crystal & symmetry & method & result \\
\hline
rhombohedral NiIn$_2$GeO$_6$ & #146 & r²SCAN+U & bulk/shear modulus ratio 2.17; v$_l$ 6.46 km/s; v$_t$ 3.45 km/s; mean sound speed 3.85 km/s; Debye temperature 516 K; κ$_L$,min 1.5 W/mK \\
tetragonal Nb-Cu-Zn compound Nb$_2$CuZn$_5$ & #123 & isotropic Eliashberg theory in r²SCAN & isotropic Eliashberg T$_c$ 0.0 K \\